Calculated properties

| compound | space group | theory | result |
|---|---|---|---|
| Sc₅Pt₄Zn | P4/mmm, tetragonal | r2SCAN | conventional cell volume 178.9 Å³; number of formula units Z 1; volume per atom 17.89 Å³ |
| InAl3AsBi3 | Cm | MACE-MPA-0 (machine-learned potential) | conventional cell volume 508.1 Å³; number of formula units Z 2 |
| Fe₃Rh₅Si₂ | R3̄m, rhombohedral | r2SCAN | conventional cell volume (hexagonal axes, Z = 3) 388.8 Å³ |
| SrCuSi | P6₃/mmc, hexagonal | r2SCAN | conventional cell volume 135.7 Å³; number of atoms in the cell 6 |
| Li₃Ga₂AlS₅O | Cm, monoclinic | WC | conventional cell volume (24 atoms) 363.2 Å³ |
| MoN | Pnma | MS1 | conventional cell volume 80.45 Å³; number of formula units Z 4; volume per atom 10.06 Å³ |
| CdAlF₅ | Immm, orthorhombic | SevenNet-l3i5 (machine-learned potential) | conventional cell volume (14 atoms) 191.3 Å³ |
| GdAg₂ | I4/mmm, tetragonal | PBE+D3 | conventional cell volume 127.1 Å³; number of formula units Z 2; volume per atom 21.19 Å³ |
| K₂Mg₆Pb₃ | P6̄2m, hexagonal | r2SCAN | conventional cell volume 338.1 Å³; number of atoms in the cell 11; volume per atom 30.74 Å³ |
| Ag2SbSe2S | Cmc21 | r²SCAN+rVV10 | conventional cell volume (24 atoms) 588.5 Å³ |
| YAgGa | P6₃/mmc, hexagonal | PBEsol | conventional cell volume 122.5 Å³; number of atoms in the cell 6 |
| Pb₃TcO₆ | Cmc2₁, orthorhombic | r²SCAN+rVV10 | conventional cell volume 708.4 Å³; number of atoms in the cell 40; volume per atom 17.71 Å³ |